Computed values

compound, space group, system, method, remark, result
FeAsP, P21/c, absolute temperature 600 K, r²SCAN, -, lattice component of thermal conductivity (κ_l) 15 W/m·K; isotopically pure lattice thermal conductivity 15 W/m·K; κ_ph with boundary scattering for 100 nm grains 10 W/m·K; lattice thermal diffusivity α_L 5.1 mm²/s; volumetric heat capacity at constant volume 2.89 MJ/(m³ K); mode-heat-capacity-weighted average anharmonic linewidth as a percentage of frequency 0.60
indium ruthenium oxide (InRuO4), P2/c, absolute temperature 600 K, r²SCAN, -, lattice thermal conductivity along the a axis 6.1 W/m·K; lattice thermal conductivity κ_l in the b direction 5.5 W/m·K; lattice thermal conductivity along the c axis 7.9 W/m·K
TmSeO3Cl, Pnma, absolute temperature 600 K, r²SCAN, -, lattice thermal conductivity along the a axis 0.67 W/m·K; lattice thermal conductivity κ_l in the b direction 1.9 W/m·K; lattice thermal conductivity along the c axis 1.2 W/m·K
Cu2Ag2TeO6, C2/m, absolute temperature 600 K, r²SCAN, -, lattice component of thermal conductivity (κ_l) 2.8 W/m·K; isotopically pure lattice thermal conductivity 2.8 W/m·K; κ_ph with boundary scattering for 100 nm grains 2.4 W/m·K; lattice thermal diffusivity α_L 1.0 mm²/s; volumetric heat capacity at constant volume 2.83 MJ/(m³ K); mode-heat-capacity-weighted average anharmonic linewidth as a percentage of frequency 7.6
double perovskite strontium nickel molybdate, I4/m, absolute temperature 600 K, r²SCAN+U, -, lattice component of thermal conductivity (κ_l) 1.6 W/m·K; isotopically pure lattice thermal conductivity 1.6 W/m·K; κ_ph with boundary scattering for 100 nm grains 1.5 W/m·K; lattice thermal diffusivity α_L 0.50 mm²/s; volumetric heat capacity at constant volume 3.18 MJ/(m³ K); mode-heat-capacity-weighted average anharmonic linewidth as a percentage of frequency 8.0
C15 TiCo2, Fd-3m, at 600 K, r²SCAN, "metallic, and in good metals electrons carry most of the heat; the lattice part leaves out scattering by electrons, so may be too high", lattice component of thermal conductivity (κ_l) 6.0 W/m·K; isotopically pure lattice thermal conductivity 6.0 W/m·K; κ_ph with boundary scattering for 100 nm grains 5.2 W/m·K; lattice thermal diffusivity α_L 1.8 mm²/s; volumetric heat capacity at constant volume 3.26 MJ/(m³ K); mode-heat-capacity-weighted average anharmonic linewidth as a percentage of frequency 1.9
NiTiF6, R-3, at 600 K, r²SCAN+U, -, lattice thermal conductivity along the a axis 2.8 W/m·K; lattice thermal conductivity κ_l in the b direction 2.8 W/m·K; lattice thermal conductivity along the c axis 3.9 W/m·K
KCuO2, Cmcm, at 600 K, r²SCAN, -, lattice component of thermal conductivity (κ_l) 3.0 W/m·K; isotopically pure lattice thermal conductivity 3.0 W/m·K; κ_ph with boundary scattering for 100 nm grains 2.8 W/m·K; lattice thermal diffusivity α_L 1.3 mm²/s; volumetric heat capacity at constant volume 2.24 MJ/(m³ K); mode-heat-capacity-weighted average anharmonic linewidth as a percentage of frequency 6.0